Computed values

Formula; Space group; Theory; Result
HfTaFe4; #186; DFT-PBE; unit cell volume (Z = 2) 164.6 Å³
Ta3Nb7; C2/m; DFT-r2SCAN; "unit cell volume 360.6 Å³; number of atoms in the cell 20"
KNaZn2BiSb; #8; PET-OMat-S (machine-learned potential); "unit cell volume 366.8 Å³; number of atoms in the cell 12; volume per atom 30.57 Å³"
Ta2Nb; #12; DFT-PBEsol; "unit cell volume 105.7 Å³; number of atoms in the cell 6"
Au5Ag; P-6m2; mBEEF; unit cell volume (6 atoms) 102.2 Å³
ErSi2; #191; revTPSS; "unit cell volume 54.24 Å³; number of formula units Z 1; volume per atom 18.08 Å³"
NiZr2N2Se2; #166; DFT-r2SCAN; "unit cell volume (hexagonal axes) 329.1 Å³; number of formula units Z 3"
ZnSO3·5H2O; #1; r2SCAN+rVV10; "unit cell volume 162.6 Å³; number of formula units Z 1; volume per atom 8.130 Å³"
CaCuSb; #194; DFT-r2SCAN; "unit cell volume 140.1 Å³; number of formula units Z 2"
hcp Tb; P63/mmc; MS2; unit cell volume (2 atoms) 61.62 Å³
Ta3WB4; Pm; DFT-PBEsol; "unit cell volume (8 atoms) 86.88 Å³; volume per atom 10.86 Å³"
Sc4AuCu2Zn; R-3m; DFT-PBEsol; "unit cell volume (hexagonal axes, Z = 3) 421.0 Å³; volume per atom 17.54 Å³"
Ga6InSb7; R3m; PET-MAD-S 1.6 (machine-learned potential); "unit cell volume (hexagonal axes) 1251 Å³; number of atoms in the cell 42"
HfTiS3Se; #8; r2SCAN+D3(BJ); "unit cell volume 258.1 Å³; number of atoms in the cell 12"
Pd3CuO; #221; SevenNet-0 (machine-learned potential); "unit cell volume (Z = 1) 66.92 Å³; volume per atom 13.38 Å³"
Sc3AlN4; #221; rMS-RPBEl; "unit cell volume (8 atoms) 88.22 Å³; volume per atom 11.03 Å³"
HfZrMoIr; F-43m; r2SCAN-L; "unit cell volume 285.2 Å³; number of formula units Z 4"
AuAlS2; #164; DFT-r2SCAN; "unit cell volume 70.19 Å³; number of atoms in the cell 4; volume per atom 17.55 Å³"
Cr2FeF9; #63; PBE+U; "unit cell volume 722.4 Å³; number of atoms in the cell 48"
RhNiAgIn3; Amm2; DFT-PBEsol; "unit cell volume 200.9 Å³; number of formula units Z 2"
Li5PS; #123; DFT-PBEsol; unit cell volume (7 atoms) 97.07 Å³
Zn2SeTe; R-3m; DFT-r2SCAN; "unit cell volume (hexagonal axes) 506.2 Å³; number of atoms in the cell 24"
Ti4V2Sn3C3; C2/c; DFT-r2SCAN; unit cell volume (48 atoms) 690.2 Å³
TaRu3Ga2; P4/mmm; DFT-r2SCAN; unit cell volume (6 atoms) 85.74 Å³
Mg3GeZn3O7; #160; DFT-r2SCAN; "unit cell volume (hexagonal axes) 519.8 Å³; number of atoms in the cell 42; volume per atom 12.38 Å³"
MgCdSeTe; #25; DFT (LDA); "unit cell volume 119.7 Å³; number of formula units Z 1"
NaBr; #194; DFT-r2SCAN; "unit cell volume (4 atoms) 128.2 Å³; volume per atom 32.06 Å³"
scheelite LiGdF4; -; revPBE; "unit cell volume 320.4 Å³; number of atoms in the cell 24; volume per atom 13.35 Å³"
Ag5Au6Ge; #71; DFT-r2SCAN; "unit cell volume 418.3 Å³; number of formula units Z 2"
Pb2GaNbO6; #123; r2SCAN+rVV10; "unit cell volume 125.1 Å³; number of formula units Z 1"
CsGaS2-mC16; -; DFT-HSE06; unit cell volume (16 atoms) 519.5 Å³
CsMgAs; P4/nmm; DFT-r2SCAN; unit cell volume (6 atoms) 186.4 Å³